Calculated properties

[r²SCAN+rVV10] Pm-3m HoRh(110)/Fm-3m PbSe(100) interface: closest atomic contact across the interface = 2.56 Å